{"compound": "CdLaCsTe3", "space_group": "Cmcm, orthorhombic", "method": "HSE06 under pressure (with r2SCAN+rVV10's cells and pressures)", "least direct HSE06 gap's slope with the logarithm of the volume [eV]": 0.42}
{"compound": "K2Ba2Pt", "space_group": "P-3m1", "method": "DFT-r2SCAN", "net magnetic moment [μB per atom]": 0.00}
{"compound": "HfZrO4", "space_group": "Cmmm", "system": "(100) surface, 3.4 Å film", "method": "AM05", "remark": "doubtful: it includes the strain energy of another functional's geometry", "surface energy [J/m²]": 2.09}
{"compound": "NiCuNa4S4", "space_group": "I222, orthorhombic", "method": "DFT-r2SCAN", "density [g/cm³]": 2.87, "energy above competing phases [meV/atom]": 24, "cohesive energy [eV/atom]": 3.39}